Simulation summary

With PBEsol, we obtain for ordered Al0.5Ga0.5Sb0.25As0.75 (Pm, monoclinic) a volume of the conventional unit cell (8 atoms) of 193.9 Å³.